Calculations on SbSe2 (C2/c) with DFT-LDA (remark: doubtful: it relaxed to a cell whose proportions differ from the given one's by over 8%) yield a volume of the conventional unit cell of 625.1 Å³ and a number of formula units Z of 8. Calculations on KNaNb2O6 (P4/mmm) with SevenNet-0 (machine-learned potential) yield a volume of the conventional unit cell (10 atoms) of 131.2 Å³. Calculations on wurtzite AlAs (P63mc) with PET-OMat-S+D3(BJ) (machine-learned potential) yield a volume of the conventional unit cell of 91.02 Å³ and a number of formula units Z of 2. With r²SCAN, we obtain for Ti2Nb2Ge3 (R-3m) a volume of the conventional unit cell (hexagonal axes) of 379.0 Å³ and a number of formula units Z of 3. Calculations on 3R-Ta2CS2 with r²SCAN+rVV10 yield a volume of the conventional unit cell (hexagonal axes, 15 atoms) of 239.2 Å³. With PET-OMAD-S (machine-learned potential), we obtain for CuAuSn (I4/mmm) a volume of the conventional unit cell of 212.1 Å³, a number of atoms in the cell of 12 and a volume per atom of 17.68 Å³. Calculations on Cs2CrF4 (I4/mmm) with r²SCAN+rVV10 (remark: not the ground state) yield a volume of the conventional unit cell (Z = 2) of 268.4 Å³ and a volume per atom of 19.17 Å³. Calculations on La2Hf2O7 (C2/m) with AM05 yield a volume of the conventional unit cell of 393.5 Å³, a number of formula units Z of 2 and a volume per atom of 17.89 Å³. With r²SCAN, we obtain for VMnCd (I4mm) a volume of the conventional unit cell of 87.27 Å³ and a number of formula units Z of 2. Calculations on CsAuF2 (R-3m) with GGA-PBE yield a volume of the conventional unit cell (hexagonal axes) of 251.7 Å³ and a number of formula units Z of 3. With r²SCAN, we obtain for CaPbSn2S4 (Imma) a volume of the conventional unit cell (Z = 4) of 799.9 Å³. With GGA-PBEsol, we obtain for MgNbPt2 (P4/mmm) a volume of the conventional unit cell (Z = 1) of 62.34 Å³. Calculations on ZrS2 (P63/mmc) with r²SCAN+rVV10 yield a volume of the conventional unit cell of 134.3 Å³ and a number of formula units Z of 2. Calculations on Li2BaAu (P-3m1) with r²SCAN yield a volume of the conventional unit cell (Z = 3) of 334.7 Å³. With PET-MAD-S 1.6+D3(BJ) (machine-learned potential), we obtain for clinopyroxene MgGeO3 (C2/c) a volume of the conventional unit cell of 429.2 Å³, a number of formula units Z of 8 and a volume per atom of 10.73 Å³. Calculations on SrSnPbTe3 (Imm2) with GGA-PBEsol yield a volume of the conventional unit cell of 405.0 Å³ and a number of formula units Z of 2.